DFT results

formula	space group	functional	remark	result
Sr4MnO5	R3m	r2SCAN+U	-	total spin moment per formula unit 0.00 μB
Al15Sn8TcO32	P1	r²SCAN	-	magnetic moment 4.00 μB/formula unit
RbIn₃S₅	No. 10	r2SCAN+rVV10	-	net magnetic moment 0.00 μB/formula unit
NaFe(AsO₄)(OH)	No. 9	r2SCAN+U	-	net moment per formula unit 0.00 μB
WMn₂B₄	No. 71	PBEsol	-	magnetic moment 3.36 μB/formula unit
LuBr	R-3m	r2SCAN+rVV10	the magnetic order is undecided	magnetic moment 0.69 μB per formula unit
YPtCrO₅	No. 19	r2SCAN+U	-	net magnetisation per formula unit 0.00 Bohr magnetons
NaFe2Cl8	C2/m	r2SCAN+U+rVV10	-	total magnetic moment 0.00 μB/formula unit